First-principles data

MgSe$_{0.244}$Te$_{0.756}$ (F$\bar{4}$3m), random alloy by HSE => band gap from the valence band maximum to the conduction band edge at X 3.51 eV
rhombohedral Bi$_{2}$Te$_{3}$ (0001)/cubic Si (110) heterostructure, fit 2 by r²SCAN+rVV10 with HSE06 band edges => valence band offset E$_{v}$(film) − E$_{v}$(substrate) 0.344 eV, conduction band offset E$_{c}$(film) − E$_{c}$(substrate) -0.510 eV
TiTaGe2Sb2 (P4mm) by r²SCAN => calculated E$_{g}$ (with SOC) 0.00 eV
rhombohedral Sc$_{3}$Fe$_{7}$B$_{2}$ (R$\bar{3}$m) by r²SCAN => formation energy per atom -0.26 eV atom⁻¹
Zn2SnSe4 (I-4), Sb on Sn's site, in the growth that favours it most by r²SCAN+rVV10 with HSE06 band edges => formation energy at the VBM for charge state +1 -0.13 eV, formation energy at the VBM for charge state 0 0.88 eV, formation energy at the VBM for charge state -1 2.29 eV, formation energy at the VBM for charge state -2 4.97 eV
orthorhombic SrRhZn$_{2}$ (Cmcm) by r²SCAN => distance between the nearest rhodium and zinc atoms 2.55 Å, distance between the nearest strontium and rhodium atoms 3.08 Å
cubic TiNbMnCo (F$\bar{4}$3m) by r²SCAN => saturation magnetic polarisation J$_{s}$ 0.24 T, Fermi-level spin polarization 64 %
hexagonal ScAgSn (P$\bar{6}$2m) by HSE06 + spin-orbit coupling => intrinsic conductivity normalised by the relaxation time τ at 300 K 52 ×10¹⁸ per Ω m s, intrinsic conductivity normalised by the relaxation time τ at 600 K 53 ×10¹⁸ per Ω m s, intrinsic conductivity normalised by the relaxation time τ at 900 K 55 ×10¹⁸ per Ω m s
hexagonal Rh$_{3}$Al$_{5}$ (P$\bar{6}$m2) by GGA-PBEsol (remark: doubtful) => density of states within about 0.2 eV of the Fermi energy 0.534 states/eV per atom
monoclinic In$_{6}$Se$_{7}$ (P2$_{1}$/m), substitutional bromine on the selenium site, site 2e, (x, y, z) = (0.83, 0.25, 0.97), μ limit with the lowest defect E$_{form}$ by r²SCAN+rVV10 with HSE06 band edges (remark: further charges may be stable) => defect formation enthalpy with the Fermi energy at midgap 0.21 eV
rhombohedral ordered GeTe$_{0.5}$Se$_{0.5}$ (R3m), substitutional neodymium on the germanium site, crystallographic site 3a located at 0, 0, 0.17 by r²SCAN+rVV10 with HSE06 band edges (remark: further charges may be stable; 4f levels left out) => trap level E$_{t}$ − E$_{v}$ (+/-) 0.10 eV, trap depth E$_{c}$ − E$_{t}$ (+/-) 0.36 eV, trap level E$_{t}$ − E$_{v}$ (-/3-) 0.24 eV, trap depth E$_{c}$ − E$_{t}$ (-/3-) 0.21 eV
monoclinic HfZr$_{2}$Pd$_{4}$As$_{4}$ (Pm) by r²SCAN + spin-orbit coupling (remark: The undoped crystal's own electrons and holes change the coefficient by 10 μV/K or more up to 10²⁰ per cm³ at 300 K, up to 10²¹ at 600 K and up to 10²¹ at 900 K, and the second set's often at heavier doping and lower temperature too. Those values, of which some even have their sign reversed, hang on the overlap, and on giving electrons and holes the same relaxation time. r2SCAN can close a real gap. HSE06 gives these bands no gap) => S$_{undoped}$(300 K) -7 uV/K, S$_{undoped}$(600 K) 2 uV/K, S$_{undoped}$(900 K) 8 uV/K
chalcopyrite NaPN$_{2}$, holes by HSE06 + spin-orbit coupling => Seebeck coefficient α for a doping density of 1e+18/cm³ at 300 K 776 uV/K, Seebeck coefficient α for a doping density of 1e+19/cm³ at 300 K 577 uV/K, Seebeck coefficient α for a doping density of 1e+20/cm³ at 300 K 381 uV/K, Seebeck coefficient α for a doping density of 1e+21/cm³ at 300 K 194 uV/K
NaNCO (R-3) by PET-MAD-S 1.6 (machine-learned potential) => V/N 17.6 Å3/atom
trigonal BaSrZn$_{2}$O$_{2}$Se$_{2}$ (P3m1), substitutional chromium on the zinc site, Wyckoff position 1c at (2/3, 1/3, 0.77) by HSE => trap level E$_{t}$ − E$_{v}$ (2+/+) 0.46 eV, trap depth E$_{c}$ − E$_{t}$ (2+/+) 2.67 eV, trap level E$_{t}$ − E$_{v}$ (+/0) 1.35 eV, donor ionization energy (+/0) 1.79 eV, acceptor ionization energy (0/-) 3.08 eV, trap depth E$_{c}$ − E$_{t}$ (0/-) 0.05 eV
orthorhombic Y$_{2}$ScRuGa$_{3}$Ge$_{2}$ (Amm2) by r²SCAN => K$_{0}$ 98 GPa
triclinic C$_{7}$H$_{12}$Cl$_{3}$CuNO (P$\bar{1}$) by r²SCAN+rVV10 => distance between the nearest hydrogen and oxygen atoms 0.98 Å, distance between the nearest nitrogen and hydrogen atoms 1.03 Å, distance between the nearest hydrogen and carbon atoms 1.08 Å, distance between the nearest nitrogen and carbon atoms 1.34 Å, shortest C–C distance 1.37 Å, distance between the nearest copper and oxygen atoms 1.97 Å
monoclinic Ag$_{5}$Ni$_{3}$ (P2/m) by MACE-MPA-0 (machine-learned potential) => formation energy per atom 0.18 eV atom⁻¹
melt-quenched amorphous In$_{0.45}$Ga$_{0.28}$Ge$_{0.27}$O$_{x}$ by r²SCAN+rVV10 (remark: a learned potential made the glass; this method failed its lab check; its conductivities tend to be low) => AF thermal conductivity at 100 K 0.419 W/m·K, AF thermal conductivity at 150 K 0.547 W/m·K, AF thermal conductivity at 200 K 0.633 W/m·K, AF thermal conductivity at 250 K 0.693 W/m·K, AF thermal conductivity at 400 K 0.786 W/m·K, AF thermal conductivity at 500 K 0.815 W/m·K
monoclinic Sc$_{6}$SnSi$_{2}$Se$_{3}$ (C2/m) by r²SCAN => interband contribution to ε$_{2}$ at 0.5 eV 21, interband contribution to ε$_{2}$ at 0.75 eV 17, interband contribution to ε$_{2}$ at 1 eV 17, interband contribution to ε$_{2}$ at 1.25 eV 18, interband contribution to ε$_{2}$ at 1.5 eV 18, interband contribution to ε$_{2}$ at 2 eV 13
rhombohedral V$_{3}$Mo$_{3}$Ge$_{2}$ (R32) by r²SCAN => unscreened Drude plasma energy 3.02 eV, lowest plasmon energy 22.00 eV, solar absorptivity of the opaque material 38 %, daylight transmittance of a 10 nm film 12 %, width of the hyperbolic region 0.00 eV, mean ε2 over 800–2500 nm (interband only, no Drude term) 51
Mg5CrNi2O8 (P4/mmm) by OFR2 => density of states within about 0.4 eV of the Fermi energy 0.162 states/eV per atom, spin polarisation near the Fermi level -51.63 %, maximum local spin moment 3.340 Bohr magnetons
La3CuO (Pnma) by r²SCAN => shear modulus 25.6 GPa, elastic modulus (E) 67.6 GPa, Poisson's ratio 0.32, density 6.74 g cm⁻³, bulk modulus −V(∂P/∂V) 63.4 GPa, A$_{U}$ 0.13
monoclinic PtTeSe$_{4}$ (C2/m), substitutional arsenic on the selenium site, 4i site at (0.38, 0, 0.09), under the growth conditions most favorable for the defect by r²SCAN+rVV10 with HSE06 band edges => formation energy at the VBM for charge state 0 0.66 eV, formation energy at the VBM for charge state -1 0.67 eV